DFT results

At the BLYP level, C15 NbCr2 (Fd-3m) shows a net magnetic moment of 0.00 μB per formula unit.
At the HSE06 level, MgHg$_4$Te$_5$ (I-4m2) shows a net magnetic moment of 0.00 μB per formula unit.
At the r2SCAN level, RbBiV$_2$O$_7$ (Pmc2$_1$) shows a net magnetic moment of 0.00 μB per formula unit.
According to r2SCAN+rVV10, Hf$_3$TiO$_8$ (I-42m) has a net magnetic moment of 0.00 μB per formula unit.
According to MGGAC, Mn$_2$Co$_3$Pt$_4$Ni$_3$ (P2/m) (remark: another spin order may be lower) has a net magnetic moment of 16.98 μB per formula unit.
At the r2SCAN level, Lu$_2$Ru (I4/mcm) shows a net magnetic moment of 0.00 μB per formula unit.
At the r2SCAN level, Zr2RhIrSn2 (P-4m2) shows a net magnetic moment of 0.00 μB per formula unit.
According to r2SCAN, YPt$_5$Sb (R-3) has a net magnetic moment of 0.00 μB per formula unit.
According to r2SCAN+rVV10, BaIn$_2$P$_2$ (P6$_3$/mmc) has a net magnetic moment of 0.00 μB per formula unit.
At the HSE06 level, Fe$_6$Co$_2$N (I4/mmm) shows a net magnetic moment of 21.10 μB per formula unit.
At the r2SCAN+rVV10 level, Cs$_2$HfS$_3$ (Cmcm) shows a net magnetic moment of 0.00 μB per formula unit.
At the r2SCAN+rVV10 level, Cs$_{12}$Zn$_5$GeSe$_{12}$ (P1) shows a net magnetic moment of 0.00 μB per formula unit.
According to HISS, Ru$_2$Co$_3$ (Immm) (remark: another spin order may be lower) has a net magnetic moment of 6.59 μB per formula unit.
According to r2SCAN+rVV10, Fe5CoNi4 (P4/mmm) (remark: another spin order may be lower) has a net magnetic moment of 18.62 μB per formula unit.
At the r2SCAN level, Tl$_2$HfF$_6$ (Fm-3m) shows a net magnetic moment of 0.00 μB per formula unit.
According to r2SCAN, rock-salt YS (Fm-3m) has a net magnetic moment of 0.00 μB per formula unit.